First-principles data

Ca2 Mo1 O6 Zn1 (space group P2₁/c), electrons | r2SCAN+SOC | thermoelectric power at room temperature and a carrier density of 1e+18 cm⁻³: -664 μV K⁻¹ | thermoelectric power at room temperature and a carrier density of 1e+19 cm⁻³: -466 μV K⁻¹ | thermoelectric power at room temperature and a carrier density of 1e+20 cm⁻³: -275 μV K⁻¹ | thermoelectric power at room temperature and a carrier density of 1e+21 cm⁻³: -123 μV K⁻¹
Cu1 Ni4 Rh3 (space group I4/mmm) | r2SCAN meta-GGA | average imaginary part of the interband relative permittivity (800–2500 nm): 76
Hf1 Pd2 Ti1 W2 (space group Imm2) | PET-OMat-S (machine-learned potential) | lowest q = 0 optical phonon frequency ν_opt (minus sign if imaginary): -35.42 cm-1
Ca1 Mg2 O8 P2 (space group P3̄), 600 K | r2SCAN meta-GGA | median v_g of heat-carrying phonons: 3.2 km s⁻¹
C₂₇H₂₉NO₆S (space group P1) | r2SCAN+rVV10 | hull distance: 219 meV/atom | cohesive energy per atom: 4.88 eV/atom | crystallographic density D_x: 1.43 g/cc
Cs2 S3 Si1 (space group C2/m) | r2SCAN+rVV10 | elastic stiffness constant C11: 35.3 GPa | elastic stiffness constant C12: 7.0 GPa | elastic stiffness constant C13: 14.3 GPa | elastic stiffness constant C22: 41.6 GPa | elastic stiffness constant C23: 8.9 GPa | elastic stiffness constant C33: 41.7 GPa
TiAl3 (space group I4/mmm) | r2SCAN meta-GGA | mean atomic volume: 15.6 Å³/atom
cubic Rb₂GeF₆ (space group Fm3̄m) | r2SCAN meta-GGA | hull distance: 0.0 meV/atom | cohesive energy per atom: 4.18 eV/atom | crystallographic density D_x: 3.86 g/cc
F6 Ni1 Pd1 (space group R3̄) | mBEEF | net magnetization: 0.25 μB/atom [expt.: saturation moment per atom = 0.177 μB (LiSbF6 type, 4.2 K, magnetization vs 1/H)]
amorphous Si30Ge17Se53 | r2SCAN meta-GGA (remark: a learned potential made the glass) | static dielectric constant: 10.400
amorphous zirconium germanium tellurium oxide (Zr₀.₆₇Ge₀.₀₅Te₀.₂₈O₂) | r2SCAN+rVV10 (remark: a learned potential made the glass) | mean Z*_Ge: 3.71 e | mean Z*_O: -2.45 e | mean Z*_Te: 4.20 e | mean Z*_Zr: 5.24 e
As1 O5 V1 (space group Pnma), holes | r2SCAN+SOC | thermoelectric power at room temperature and a carrier density of 1e+18 cm⁻³: 724 μV K⁻¹ | thermoelectric power at room temperature and a carrier density of 1e+19 cm⁻³: 526 μV K⁻¹ | thermoelectric power at room temperature and a carrier density of 1e+20 cm⁻³: 328 μV K⁻¹ | thermoelectric power at room temperature and a carrier density of 1e+21 cm⁻³: 134 μV K⁻¹